| compound | symmetry | method | result |
|---|---|---|---|
| tetragonal ZnLiNaS<sub>2</sub> | #119 | HSE06 | volume of the conventional unit cell 190.1 Å³; number of formula units Z 2; volume per atom 19.01 Å³ |
| tetragonal SnGaAu<sub>4</sub>Sb<sub>2</sub> | #139 | PET-MAD-S 1.6 (machine-learned potential) | cell volume 358.1 Å³; number of formula units Z 2 |
| trigonal AlBP<sub>2</sub> | #156 | r2SCAN | unit cell volume 63.82 Å³; number of formula units Z 1 |
| trigonal GdTl<sub>2</sub>O<sub>2</sub>Cl | #164 | r2SCAN+rVV10 | unit cell volume 121.4 Å³; number of formula units Z 1; volume per atom 20.23 Å³ |
| trigonal Sc<sub>2</sub>YN<sub>3</sub> | #164 | PBEsol | volume of the conventional unit cell (6 atoms) 73.24 Å³ |
| tetragonal Li<sub>3</sub>SbO<sub>4</sub> (lithium orthoantimonate) | #139 | r2SCAN | cell volume V (16 atoms) 145.8 Å³; volume per atom 9.110 Å³ |
| hexagonal Ir<sub>3</sub>Nb<sub>5</sub> | #193 | PBE | volume of the conventional unit cell (Z = 2) 277.6 Å³ |
| tetragonal Ge<sub>2</sub>ZrTiO<sub>8</sub> | #111 | SevenNet-l3i5+D3(BJ) (machine-learned potential) | unit cell volume 125.2 Å³; number of formula units Z 1 |